Calculated properties

1. monoclinic La$_3$Pd$_7$Si$_4$ (C2/m, #12): r²SCAN density of electronic states at ε$_F$ 0.44 per eV per atom
2. tetragonal CaNiRuB$_2$ (I-4m2, #119): r²SCAN ħω_p,a 2.4 eV, ω$_p$ (E ∥ c) 0.65 eV
3. triclinic Tl$_2$PuTe$_2$O$_8$ (P-1, #2): r2SCAN+rVV10 2p orbital population per O atom (occupied states) 4.7, VBM-referenced center of mass of the occupied O 2p partial DOS -2.86 eV
4. orthorhombic BaSrPb$_2$O$_6$ (Pmc2$_1$, #26): r²SCAN bulk modulus B$_0$ 120 GPa